First-principles data

DFT-r2SCAN predicts that K2CaSi2O5(CO3) (space group P6_322) has an E_hull of 0.0 meV/atom, a cohesive energy of 5.77 eV per atom and a ρ of 2.66 g/cc.
r2SCAN+U predicts that Cr2Am(P2O7)2 (space group P-1) has an E_hull of 25 meV/atom, a ρ of 4.33 g/cc and a formation enthalpy with spin-orbit coupling of -2.580 eV per atom.